Calculated properties

Ba2TmInSe5 [Cmc21], at 600 K
functional: r2SCAN+rVV10
ω at 50% κ_ph accumulation (100 nm grains): 40 1/cm
ω at 90% κ_ph accumulation (100 nm grains): 97 1/cm

tetragonal perovskite HfSrO₃, -0.75% biaxial strain in the (110) plane
functional: DFT-PBEsol
minimum optical phonon frequency ω_min at the Γ point (imaginary modes negative): -90.17 1/cm
⟨ε_∞⟩: 4.486
directionally averaged long-wavelength refractive index: 2.118

Ba₂H₂O₂ClBr [P3m1, No. 156]
functional: DFT-PBEsol
stiffness matrix element C33: 56.15 GPa
stiffness matrix element C44: 4.65 GPa
polycrystalline Poisson's ratio ν (Hill average): 0.362
longitudinal acoustic velocity (polycrystalline average): 3.361 km s⁻¹
v_t (polycrystal): 1.561 km s⁻¹
elastic-constant Debye temperature T_D: 186.7 K

WO₃ [Pbcm, No. 57], p-type conduction
functional: r2SCAN + spin-orbit coupling
Seebeck coefficient at 900 K and a carrier concentration of 1e+18 cm⁻³: 826 μV K⁻¹
Seebeck coefficient at 900 K and a carrier concentration of 1e+19 cm⁻³: 628 μV K⁻¹
Seebeck coefficient at 900 K and a carrier concentration of 1e+20 cm⁻³: 430 μV K⁻¹
Seebeck coefficient at 900 K and a carrier concentration of 1e+21 cm⁻³: 234 μV K⁻¹

ordered Na₀.₇₅Li₀.₂₅I [Cmmm, No. 65], neutral lithium vacancy (VLi), 32-atom cell
functional: DFT (r2SCAN)
average outward relaxation of the first-neighbor shell around the defect: 0.117 Å
greatest distance moved by any host atom: 0.120 Å

YGe₃ (010)/calcium sulfide (100)
functional: r2SCAN+rVV10
shortest film–substrate distance: 2.73 Å
interface dipole potential step ΔV: 0.196 eV

Ru₇CrSi₈ [R3, No. 146]
functional: DFT (r2SCAN)
B_0: 222 GPa

Zr2AuIn [P4/mmm]
functional: DFT (r2SCAN)
theoretical E_gap with SO coupling: 0.00 eV

Gd₂Si₂O₇ [P1̄, No. 2]
functional: an estimate of Ce³⁺'s light (r2SCAN+U ΔSCF and a learned potential's force constants, scaled to measurement)
estimated E_em (Ce³⁺, 5d→4f): 3.27 eV

Ga4TiO8 [C2/m], at 300 K
functional: DFT (r2SCAN)
median heat-carrier speed in the least thermally conductive direction: 2.2 km s⁻¹
median lifetime of heat-carrying phonons along the direction of lowest thermal conductivity: 8.0 ps

TaZr₃Ca₄N₈ [R3̄m, No. 166]
functional: DFT (r2SCAN)
interband contribution to ε_2 at 0.5 eV: 1.9
interband contribution to ε_2 at 0.75 eV: 0.47
interband contribution to ε_2 at 1 eV: 0.19
interband contribution to ε_2 at 1.25 eV: 0.10
interband contribution to ε_2 at 1.5 eV: 0.07
interband contribution to ε_2 at 2 eV: 0.03

ZnAgTe₂ [I4̄2d, No. 122], -1.5% uniaxial strain along [110]
functional: DFT (r2SCAN)
cell volume per atom: 29.6 Å³ per atom

Pm-3m VIr3(110) on Pm-3m RuAl(110)
functional: r2SCAN+rVV10
work of interfacial separation: 5.06 J/m²
shortest film–substrate distance: 2.42 Å
work function of the film minus that of the substrate: 0.0957 eV

TiV2C2 [R-3m]
functional: TPSS
electronic DOS in a window of about ±0.2 eV centered on the Fermi energy: 0.351 states/eV per atom

InScLa₆ [P4/mmm, No. 123]
functional: DFT (r2SCAN)
V_zz at the In nucleus: 3.28 ×10²¹ V/m²
EFG asymmetry parameter η at the In site: 0.00
abs(C_Q) for In: 61.2 MHz
maximum indium nuclear quadrupole resonance (NQR) frequency: 10.2 MHz

C8H13N2O5P [Pc]
functional: r2SCAN+rVV10
K/G: 2.25
compressional wave velocity: 4.02 km s⁻¹
S-wave velocity V_S: 2.12 km s⁻¹
average sound velocity: 2.37 km s⁻¹
T_Debye: 342 K
minimum lattice contribution to the thermal conductivity: 1.1 W/m-K

Ga₂Pb₂O₅ [Ima2, No. 46]
functional: WC
directional harmonic mean hole mass ⟨1/m_h*⟩⁻¹: 0.631 m_0

AuSi [Cmcm, No. 63]
functional: DFT (r2SCAN)
remark: metallic, and in good metals electrons carry most of the heat
K/G: 2.20
compressional wave velocity: 3.50 km s⁻¹
S-wave velocity V_S: 1.86 km s⁻¹
average sound velocity: 2.08 km s⁻¹
T_Debye: 221 K
minimum lattice contribution to the thermal conductivity: 0.51 W/m-K

CdBaSb₂ [I4/mmm, No. 139], (101) slab, terminated by half a layer of Sb over Sb and Cd
functional: r2SCAN+rVV10
surface energy γ: 0.67 J/m²

Ir₄RhFe [Pmmm, No. 47]
functional: DFT (r2SCAN)
V_zz at the Fe nucleus: -1.15 ×10²¹ V/m²
V_zz at the Rh nucleus: 1.36 ×10²¹ V/m²
EFG asymmetry parameter η at the Rh site: 0.77

Ba2Ir3PtSn4 [P-4m2]
functional: DFT (r2SCAN)
density of states at the Fermi level with spin-orbit coupling: 0.72 per eV per atom

NbO₂ [I4₁/amd, No. 141]
functional: DFT (r2SCAN)
distance between the nearest niobium and oxygen atoms: 2.01 Å

SnCr₂SrO₆ [R3, No. 146], at 600 K
functional: r2SCAN+U
median MFP of heat-carrying phonons: 51 nm
median heat-carrier speed: 3.6 km s⁻¹
median τ of heat-carrying phonons: 11 ps

Cr2VS4 [Cm]
functional: DFT (r2SCAN)
elastic constant C11: 144 GPa
elastic constant C12: 44.5 GPa
elastic constant C13: 42.2 GPa
elastic constant C22: 154 GPa
elastic constant C23: 55.9 GPa
elastic constant C33: 161 GPa

cubic perovskite FeCaO₃
functional: DFT-PBEsol
remark: without LO-TO splitting
ω_max(Γ): 621 1/cm

ZnCuRh₂ [Cm, No. 8]
functional: DFT (r2SCAN)
abs. cross section per particle volume (small sphere in water, 400–700 nm): 13 μm²/μm³
abs. cross section per particle volume (small sphere in water, 700–1350 nm): 4.2 μm²/μm³

Sn₂SiSe₄ [P2₁/c, No. 14]
functional: r2SCAN+rVV10
ΔE_hull: 4 meV/atom
E_coh: 3.71 eV per atom
D_calc: 4.89 g/cm^3
E_form (SOC): -0.478 eV per atom

CdPb₂O₂Cl₂ [C2/m, No. 12], p-type conduction
functional: r2SCAN + spin-orbit coupling
Seebeck coefficient at 300 K and a carrier concentration of 1e+18 cm⁻³: 544 μV K⁻¹
Seebeck coefficient at 300 K and a carrier concentration of 1e+19 cm⁻³: 348 μV K⁻¹
Seebeck coefficient at 300 K and a carrier concentration of 1e+20 cm⁻³: 168 μV K⁻¹
Seebeck coefficient at 300 K and a carrier concentration of 1e+21 cm⁻³: 71 μV K⁻¹

Cu₂MgMn₄P₆O₂₄ [P1, No. 1]
functional: r2SCAN+U
elastic constant C45: 9.3 GPa
elastic constant C46: 7.2 GPa
elastic constant C56: 5.8 GPa

Pt2S2SeTe [Pm], +0.75% shear strain between [010] and [100]
functional: optB88-vdW
theoretical energy gap: 0.00 eV

TaNbP₃O₁₂ [R3c, No. 161]
functional: DFT (r2SCAN)
average net Bader charge per Ta atom: 3.16 e
average net Bader charge per Nb atom: 2.70 e
average net Bader charge per P atom: 3.92 e
average net Bader charge per O atom: -1.47 e

melt-quenched amorphous In-Sn-O (cation ratio In:Sn = 64:36)
functional: r2SCAN+rVV10
remark: a learned potential made the glass; this method failed its lab check; its conductivities tend to be low
k_AF (T = 600 K): 0.897 W/m-K